DFT results

When Fm-3m MgO(100) on Fm-3m Ba2MgWO6(100) is calculated with r²SCAN+rVV10 with HSE06 band edges, the VBO (MgO − Ba₂MgWO₆) is 0.494 eV and the CBO (MgO − Ba₂MgWO₆) is 2.90 eV.
When La2AgSi3 in P-6m2 is calculated with PET-OMat-S (machine-learned potential), the lowest ω_opt(Γ) (< 0 if imaginary) is 93.98 1/cm.